We ran HSE06 (with PBE's spin-orbit coupling added) on Cs3Ag3Bi2 (space group R-3m, no. 166) (gap: HSE06, wavelength: 589, thickness: 500) and found that its calculated band gap indirectness with SOC (E_dir − E_g) is 0.34 eV.